Task: estimate the r2SCAN meta-GGA result for Y5Pt6 (Cmmm).
Answer: conventional cell volume (Z = 2) 481.8 Å³ and volume per atom 21.90 Å³

Q: What does MACE-MPA-0 (machine-learned potential) give for LiBeAs (P63mc)?
A: The volume of the unit cell is 83.19 Å³ and the number of formula units Z is 2.

Task: estimate the DFT (PBE) result for rutile HfO₂ (P4₂/mnm).
Answer: unit cell volume 75.17 Å³ and number of formula units Z 2

Task: estimate the r2SCAN meta-GGA result for SiGe (I212121).
Answer: unit cell volume 341.5 Å³, number of formula units Z 8 and volume per atom 21.34 Å³

Q: What does AM05 give for PdAu₃ (P6₃/mmc)?
A: The conventional cell volume (8 atoms) is 130.2 Å³ and the volume per atom is 16.28 Å³.

Task: estimate the r2SCAN+rVV10 result for Pd₂S (Fmm2).
Answer: unit cell volume 1399 Å³ and number of formula units Z 28

Q: What does DFT-LDA give for AgCu₄Au (F-43m)?
A: The volume of the unit cell is 305.3 Å³ and the number of formula units Z is 4.

Task: estimate the r2SCAN meta-GGA result for MnCrVGe (F-43m) (remark: doubtful).
Answer: cell volume (Z = 4) 198.0 Å³

Task: estimate the rev-vdW-DF2 result for trigonal Se.
Answer: conventional cell volume 75.66 Å³, number of atoms in the cell 3 and volume per atom 25.22 Å³

Q: What does DFT (PBEsol) give for YB₃O₆ (Ibam)?
A: The conventional cell volume is 388.8 Å³, the number of formula units Z is 4 and the volume per atom is 9.719 Å³.

Q: What does r2SCAN+rVV10 give for InTeI (P2₁/c)?
A: The unit cell volume (12 atoms) is 468.0 Å³.

Task: estimate the r2SCAN meta-GGA result for SnPd₄Mn (C2/m).
Answer: conventional cell volume 188.5 Å³, number of formula units Z 2 and volume per atom 15.71 Å³

Task: estimate the HSE06 hybrid DFT result for fluorite-type SrCl2 (Fm-3m).
Answer: unit cell volume 344.4 Å³ and number of atoms in the cell 12

Q: What does DFT (PBEsol) give for Sr₂Mg₃CdSb₂Bi₂ (Cm)?
A: The cell volume is 608.4 Å³ and the number of formula units Z is 2.

Task: estimate the HSE06 hybrid DFT result for Ca2Cu2Ge2C (C2/m).
Answer: volume of the unit cell 248.3 Å³ and number of formula units Z 2

Q: What does SevenNet-l3i5 (machine-learned potential) give for In₂Sr₂O₂Te₃ (C2/m)?
A: The unit cell volume is 487.7 Å³ and the number of formula units Z is 2.

Task: estimate the DFT-LDA result for Al₂CuMo (P4/mmm).
Answer: conventional cell volume (4 atoms) 53.83 Å³ and volume per atom 13.46 Å³

Task: estimate the r2SCAN+rVV10 result for Ga₂BaGeSe₆ (C2/c).
Answer: conventional cell volume (40 atoms) 1180 Å³ and volume per atom 29.51 Å³

Q: What does HSE06+D3 give for SnCaAs₂ (I-42d)?
A: The cell volume V (16 atoms) is 435.8 Å³.

Q: What does r2SCAN meta-GGA give for Ni₆NdCa (R3m)?
A: The unit cell volume (hexagonal axes) is 1040 Å³ and the number of atoms in the cell is 72.

Task: estimate the DFT (PBEsol) result for Ru₃W (I4/mmm).
Answer: cell volume V 222.7 Å³ and number of atoms in the cell 16

Task: estimate the r2SCAN+rVV10 result for D8₈ Mn₅Si₃.
Answer: volume of the conventional unit cell (Z = 2) 200.6 Å³

Task: estimate the PET-OMAD-S (machine-learned potential) result for Sn₂MgBr₆ (P-31m).
Answer: volume of the conventional unit cell (9 atoms) 275.6 Å³

Q: What does DFT (PBEsol) give for Bi₂In₂Pd₃Co₃ (Pmm2)?
A: The conventional cell volume is 176.9 Å³, the number of formula units Z is 1 and the volume per atom is 17.69 Å³.